DFT results

* Zn2SiO4 [Pnma]: PBE0 Eg (PBE0) 5.41 eV; vs measured: Zn2SiO4 (willemite, R-3): band gap = 5.4 eV